Calculated properties

According to HSE, Sn$_2$MgFe$_3$ (P6/mmm, no. 191) (remark: doubtful) has an energy of formation of 0.11 eV per atom. According to r²SCAN, CaAgF3 (Cmmm) (remark: elastically unstable) has a density of 4.18 g/cm³. At the r²SCAN level, PtPdNb$_6$ (Pm-3, no. 200) shows an electrons per atom (filled shells, Nb 4d) of 4.2, a band centre from the Fermi level (filled shells, Nb 4d) of -2.27 eV, an electrons per atom (filled shells, Pd 4d) of 9.0, a band centre from the Fermi level (filled shells, Pd 4d) of -3.99 eV, an electrons per atom (filled shells, Pt 5d) of 8.7 and a band centre from the Fermi level (filled shells, Pt 5d) of -4.45 eV. According to HSE, ErRh₂PtB (P4/mmm, tetragonal) has a computed band gap of 0.00 eV. At the r2SCANh level, C$_{10}$H$_{16}$N$_2$O$_8$Pd (P1, no. 1) (under an applied pressure of 1 GPa) shows a computed band gap of 3.81 eV. At the r²SCAN level, NASICON-type Zr$_2$Na$_4$Ge$_3$O$_{12}$ shows an electron density of states mass of 0.49 m_e, an effective density of conduction states at 300 K of 8.7e+18 per cm³, a distance to the next conduction band of 0.34 eV, a hole mass of 2.8 m_e, a hole density of states mass of 2.9 m_e and an effective density of valence states at 300 K of 1.3e+20 per cm³. According to r2SCAN+rVV10, AgPoBr$_4$ (Cccm, no. 66) has a states at Fermi level with spin-orbit coupling of 0.13 per eV per atom. At the r²SCAN level, CoCeGe$_3$ (I4mm, no. 107) shows an electrons per atom (filled shells, Ge 4s) of 1.4, a band centre from the Fermi level (filled shells, Ge 4s) of -8.65 eV, an electrons per atom (filled shells, Ge 4p) of 2.6 and a band centre from the Fermi level (filled shells, Ge 4p) of -3.48 eV.